Computed values

| formula | symmetry | theory | remark | result |
|---|---|---|---|---|
| Al4CdSb4S | R3m | HSE06 with spin–orbit coupling | - | Seebeck coefficient α at 600 K without doping -273 μV/K; Seebeck coefficient α at 900 K without doping -218 μV/K |
| CaZn2N2 | P-3m1 | r2SCAN with spin–orbit coupling | - | intrinsic a-axis thermopower at 600 K -525 μV/K; intrinsic a-axis thermopower at 900 K -341 μV/K; Seebeck coefficient along c at zero doping and T = 600 K -761 μV/K; Seebeck coefficient along c at zero doping and T = 900 K -488 μV/K |
| V3AgO8 | P21/m | r2SCAN with spin–orbit coupling | The undoped crystal's own electrons and holes change the coefficient by 10 μV/K or more up to 10¹⁸ per cm³ at 600 K and up to 10²⁰ at 900 K, and the second set's often at heavier doping and lower temperature too. Those values, of which some even have their sign reversed, hang on the gap, and on giving electrons and holes the same relaxation time. r2SCAN usually makes a gap too narrow. HSE06 gives these bands a gap of 2.04 eV; The holes are so heavy that they may hop rather than move in bands, which the calculation assumes | intrinsic thermopower along the most conductive direction at 600 K -844 μV/K; intrinsic thermopower along the most conductive direction at 900 K -583 μV/K; thermopower S at 600 K (undoped, direction of second-highest electrical conductivity) 885 μV/K; thermopower S at 900 K (undoped, direction of second-highest electrical conductivity) 623 μV/K; Seebeck coefficient α without doping (third most conductive axis, T = 600 K) 236 μV/K; Seebeck coefficient α without doping (third most conductive axis, T = 900 K) 217 μV/K |
| Sr3Ba3Sb2N2 | P63/mmc | r2SCAN with spin–orbit coupling | The undoped crystal's own electrons and holes change the coefficient by 10 μV/K or more up to 10¹⁸ per cm³ at 900 K, and the second set's often at heavier doping and lower temperature too. Those values hang on the gap, and on giving electrons and holes the same relaxation time. r2SCAN usually makes a gap too narrow. HSE06 gives these bands a gap of 1.25 eV | Seebeck coefficient α at 600 K without doping 87 μV/K |
| Ta3NaN5 | Cmcm | HSE06 with spin–orbit coupling | - | intrinsic a-axis thermopower at 300 K 9 μV/K; intrinsic a-axis thermopower at 600 K 20 μV/K; intrinsic a-axis thermopower at 900 K 27 μV/K; intrinsic S_bb(300 K) 1 μV/K; intrinsic S_bb(600 K) 3 μV/K; intrinsic S_bb(900 K) 4 μV/K |
| GaTe (gallium monotelluride) | R3m | r2SCAN with spin–orbit coupling | The undoped crystal's own electrons and holes change the coefficient by 10 μV/K or more up to 10¹⁸ per cm³ at 600 K and up to 10¹⁹ at 900 K, and the second set's often at heavier doping and lower temperature too. Those values hang on the gap, and on giving electrons and holes the same relaxation time. r2SCAN usually makes a gap too narrow. HSE06 gives these bands a gap of 0.87 eV | Seebeck coefficient α at 600 K without doping -58 μV/K; Seebeck coefficient α at 900 K without doping -66 μV/K |
| Rb2Se3 | Cmc21 | r2SCAN with spin–orbit coupling | The undoped crystal's own electrons and holes change the coefficient by 10 μV/K or more up to 10¹⁹ per cm³ at 900 K, and the second set's often at heavier doping and lower temperature too. Those values, of which some even have their sign reversed, hang on the gap, and on giving electrons and holes the same relaxation time. r2SCAN usually makes a gap too narrow. HSE06 gives these bands a gap of 1.55 eV | intrinsic a-axis thermopower at 600 K -771 μV/K; intrinsic a-axis thermopower at 900 K -562 μV/K; intrinsic S_bb(600 K) -283 μV/K; intrinsic S_bb(900 K) -204 μV/K; Seebeck coefficient along c at zero doping and T = 600 K -561 μV/K; Seebeck coefficient along c at zero doping and T = 900 K -450 μV/K |
| PtS2 (platinum disulphide) | R-3m | r2SCAN with spin–orbit coupling | The undoped crystal's own electrons and holes change the coefficient by 10 μV/K or more up to 10¹⁸ per cm³ at 900 K, and the second set's often at heavier doping and lower temperature too. Those values hang on the gap, and on giving electrons and holes the same relaxation time. r2SCAN usually makes a gap too narrow. HSE06 gives these bands a gap of 2.11 eV | intrinsic a-axis thermopower at 900 K -449 μV/K; Seebeck coefficient along c at zero doping and T = 900 K -614 μV/K |
| orthorhombic barium silicide | - | r2SCAN with spin–orbit coupling | The undoped crystal's own electrons and holes change the coefficient by 10 μV/K or more up to 10¹⁸ per cm³ at 900 K, and the second set's often at heavier doping and lower temperature too. Those values hang on the gap, and on giving electrons and holes the same relaxation time. r2SCAN usually makes a gap too narrow. HSE06 gives these bands a gap of 1.28 eV | Seebeck coefficient α at 600 K without doping -37 μV/K; Seebeck coefficient α at 900 K without doping -107 μV/K |
| InP5 | Pmc21 | r2SCAN with spin–orbit coupling | The undoped crystal's own electrons and holes change the coefficient by 10 μV/K or more up to 10¹⁸ per cm³ at 600 K and up to 10¹⁹ at 900 K, and the second set's often at heavier doping and lower temperature too. Those values hang on the gap, and on giving electrons and holes the same relaxation time. r2SCAN usually makes a gap too narrow. HSE06 gives these bands a gap of 0.90 eV | intrinsic a-axis thermopower at 300 K 289 μV/K; intrinsic a-axis thermopower at 600 K 206 μV/K; intrinsic a-axis thermopower at 900 K 169 μV/K; intrinsic S_bb(300 K) -822 μV/K; intrinsic S_bb(600 K) -304 μV/K; intrinsic S_bb(900 K) -122 μV/K |
| Bi2OS2 | P4/nmm | HSE06 with spin–orbit coupling | - | intrinsic a-axis thermopower at 300 K -146 μV/K; intrinsic a-axis thermopower at 600 K -74 μV/K; intrinsic a-axis thermopower at 900 K -56 μV/K |
| monoclinic Cu2SiS3 | - | r2SCAN with spin–orbit coupling | - | intrinsic thermopower along the most conductive direction at 900 K -316 μV/K; thermopower S at 900 K (undoped, direction of second-highest electrical conductivity) -426 μV/K; Seebeck coefficient α without doping (third most conductive axis, T = 900 K) -265 μV/K |
| Pd3Si | Pnma | r2SCAN with spin–orbit coupling | The undoped crystal's own electrons and holes change the coefficient by 10 μV/K or more up to 10²¹ per cm³ at 300 K, up to 10²¹ at 600 K and up to 10²¹ at 900 K, and the second set's often at heavier doping and lower temperature too. Those values, of which some even have their sign reversed, hang on the overlap, and on giving electrons and holes the same relaxation time | Seebeck coefficient α at 300 K without doping -7 μV/K; Seebeck coefficient α at 600 K without doping -1 μV/K; Seebeck coefficient α at 900 K without doping 4 μV/K |
| CdAg2SiTe2Se2 | C2 | r2SCAN with spin–orbit coupling | The undoped crystal's own electrons and holes change the coefficient by 10 μV/K or more up to 10¹⁹ per cm³ at 900 K, and the second set's often at heavier doping and lower temperature too. Those values hang on the gap, and on giving electrons and holes the same relaxation time. r2SCAN usually makes a gap too narrow. HSE06 gives these bands a gap of 1.18 eV | intrinsic thermopower along the most conductive direction at 600 K -417 μV/K; intrinsic thermopower along the most conductive direction at 900 K -276 μV/K; thermopower S at 600 K (undoped, direction of second-highest electrical conductivity) -440 μV/K; thermopower S at 900 K (undoped, direction of second-highest electrical conductivity) -295 μV/K; Seebeck coefficient α without doping (third most conductive axis, T = 600 K) -492 μV/K; Seebeck coefficient α without doping (third most conductive axis, T = 900 K) -335 μV/K |
| Zn2Cu2Ca3As4 | P-3m1 | r2SCAN with spin–orbit coupling | The undoped crystal's own electrons and holes change the coefficient by 10 μV/K or more up to 10¹⁸ per cm³ at 300 K, up to 10¹⁹ at 600 K and up to 10²⁰ at 900 K, and the second set's often at heavier doping and lower temperature too. Those values hang on the gap, and on giving electrons and holes the same relaxation time. r2SCAN usually makes a gap too narrow. HSE06 gives these bands a gap of 0.61 eV | Seebeck coefficient α at 300 K without doping -59 μV/K; Seebeck coefficient α at 600 K without doping 13 μV/K; Seebeck coefficient α at 900 K without doping 27 μV/K |
| SnAg2BaSe3S | P1 | r2SCAN with spin–orbit coupling | The undoped crystal's own electrons and holes change the coefficient by 10 μV/K or more up to 10¹⁸ per cm³ at 600 K and up to 10¹⁹ at 900 K, and the second set's often at heavier doping and lower temperature too. Those values hang on the gap, and on giving electrons and holes the same relaxation time. r2SCAN usually makes a gap too narrow. HSE06 gives these bands a gap of 0.98 eV | Seebeck coefficient α at 300 K without doping -143 μV/K; Seebeck coefficient α at 600 K without doping -68 μV/K; Seebeck coefficient α at 900 K without doping -12 μV/K |